Simulation summary

G0W0@r²SCAN predicts that BeSiN₂ (space group No. 19) has a calculated least direct gap by G0W0 with spin-orbit coupling of 8.12 eV and a calculated excess of the least direct gap over the band gap by G0W0 with spin-orbit coupling of 0.26 eV.
G0W0@r²SCAN (with r²SCAN's spin-orbit coupling added) gives ordered Hf₀.₂₅Zr₀.₇₅O₂ (space group No. 1) a calculated least direct gap by G0W0 with spin-orbit coupling of 6.11 eV and a calculated excess of the least direct gap over the band gap by G0W0 with spin-orbit coupling of 0.24 eV.